First-principles data

DFT-r2SCAN predicts that Dy2 Ge2 In1 (P4/mbm, no. 127) has a Ge 4s orbital occupancy per atom of 1.3, an occupied Ge 4s band center relative to the Fermi level of -9.01 eV, a Ge 4p orbital occupancy per atom of 2.9 and an occupied Ge 4p band center relative to the Fermi level of -3.15 eV. r²SCAN+rVV10 gives Ba2SnAs2 (P4/mbm) a Ba 5p orbital occupancy per atom of 6.0, an occupied Ba 5p band center relative to the Fermi level of -13.99 eV, a Sn 5s orbital occupancy per atom of 1.8, an occupied Sn 5s band center relative to the Fermi level of -6.85 eV, a Sn 5p orbital occupancy per atom of 2.9 and an occupied Sn 5p band center relative to the Fermi level of -2.13 eV. DFT-r2SCAN predicts that full-Heusler Ru2CrAl has a Ru 4d orbital occupancy per atom of 7.4, an occupied Ru 4d band center relative to the Fermi level of -2.55 eV, a Cr 3d orbital occupancy per atom of 4.9, an occupied Cr 3d band center relative to the Fermi level of -2.22 eV, an Al 3p orbital occupancy per atom of 2.2 and an occupied Al 3p band center relative to the Fermi level of -3.43 eV. r²SCAN+rVV10 predicts that C14H16CuN2O6 (P2_1/c, no. 14) has a C 2p orbital occupancy per atom of 2.7, a VBM-referenced center of mass of the occupied C 2p partial DOS of -5.64 eV, an O 2p orbital occupancy per atom of 4.8 and a VBM-referenced center of mass of the occupied O 2p partial DOS of -4.10 eV. DFT-r2SCAN predicts that Pd2PtIn (Pmmn) has an In 5p orbital occupancy per atom of 2.0 and an occupied In 5p band center relative to the Fermi level of -3.86 eV. DFT-r2SCAN predicts that Co6 Sc5 Ti1 (Cmmm, no. 65) has a Sc 3d orbital occupancy per atom of 2.0, an occupied Sc 3d band center relative to the Fermi level of -1.77 eV, a Ti 3d orbital occupancy per atom of 2.9, an occupied Ti 3d band center relative to the Fermi level of -1.88 eV, a Co 3d orbital occupancy per atom of 7.9 and an occupied Co 3d band center relative to the Fermi level of -1.74 eV. r²SCAN+rVV10 gives ordered LaI0.5Br2.5 (Pm, no. 6) a La 5d orbital occupancy per atom of 1.6, a La 4f orbital occupancy per atom of 0.2, a VBM-referenced center of mass of the occupied La 4f partial DOS of -1.36 eV, an I 5p orbital occupancy per atom of 5.3, a VBM-referenced center of mass of the occupied I 5p partial DOS of -1.09 eV and a Br 4p orbital occupancy per atom of 5.4. r²SCAN+rVV10 predicts that Ag3 Br2 Cl6 Nb1 (C2/m, no. 12) has an Ag 4d orbital occupancy per atom of 9.9, a VBM-referenced center of mass of the occupied Ag 4d partial DOS of -2.36 eV, a Nb 4d orbital occupancy per atom of 3.5, a Br 4p orbital occupancy per atom of 5.5, a VBM-referenced center of mass of the occupied Br 4p partial DOS of -2.21 eV and a Cl 3p orbital occupancy per atom of 5.3. DFT-r2SCAN predicts that B1 Bi1 Na3 O7 P1 (P2_1/m, no. 11) has a P 3p orbital occupancy per atom of 1.1, a VBM-referenced center of mass of the occupied P 3p partial DOS of -5.29 eV, an O 2p orbital occupancy per atom of 5.1 and a VBM-referenced center of mass of the occupied O 2p partial DOS of -2.74 eV. DFT-r2SCAN predicts that Al2 S1 Y4 (C2/m, no. 12) has an Y 4d orbital occupancy per atom of 2.0, an occupied Y 4d band center relative to the Fermi level of -1.75 eV, an Al 3p orbital occupancy per atom of 2.4, an occupied Al 3p band center relative to the Fermi level of -1.62 eV, a S 3p orbital occupancy per atom of 4.5 and an occupied S 3p band center relative to the Fermi level of -5.01 eV. r²SCAN+rVV10 gives Cs4MnAs2S8 (P-1) an As 4p orbital occupancy per atom of 2.8, a S 3p orbital occupancy per atom of 4.8 and a VBM-referenced center of mass of the occupied S 3p partial DOS of -2.29 eV. DFT-r2SCAN predicts that K2 Re3 Se6 (C2/c, no. 15) has a K 3p orbital occupancy per atom of 6.0, a VBM-referenced center of mass of the occupied K 3p partial DOS of -14.27 eV, a Re 5d orbital occupancy per atom of 5.6, a VBM-referenced center of mass of the occupied Re 5d partial DOS of -3.29 eV, a Se 4p orbital occupancy per atom of 4.5 and a VBM-referenced center of mass of the occupied Se 4p partial DOS of -3.00 eV.